{"formula": "Cu4NbS4Cl", "sg": "#4", "xc": "HSE06", "computed direct gap Eg^dir [eV]": 2.60}
{"formula": "MoF3", "sg": "R-3", "measured": "MoF3 (VF3 type, rhombohedral, R-3c): density = 4.64 g/cm³ (powder, directly observed density, not X-ray)", "xc": "r²SCAN+U", "mass density [g cm⁻³]": 4.23, "E_hull (compound itself excluded from the hull) [meV atom⁻¹]": 112}
{"formula": "PbS", "sg": "P213", "xc": "r²SCAN+rVV10", "magnetic moment per atom [μ_B/atom]": 0.00}
{"formula": "Al2PSb", "sg": "P-4m2", "case": "-1.2% uniaxial strain along [110]", "xc": "PBEsol", "lowest zone-center optical phonon frequency (negative if imaginary) [cm⁻¹]": 88.98, "average lattice thermal conductivity at 300 K [W/(m K)]": 31.72, "κL perpendicular to c at 300 K [W/(m K)]": 35.31, "c-axis phonon thermal conductivity κph at T = 300 K [W/(m K)]": 24.54, "isotropic average of the lattice thermal conductivity tensor at 300 K in the absence of isotopic disorder [W/(m K)]": 32.44}